[r²SCAN+rVV10] SrBiSnI4 (R-3m): D_calc = 5.25 g/cc, decomposition energy (negative if stable) = 31 meV/atom, energy of cohesion = 2.99 eV/atom
[GGA-PBEsol] hexagonal NaNbS2 (#194), -0.5% uniaxial strain along [0001]: computed smallest valence-to-conduction band gap at the same k-point = 1.412 eV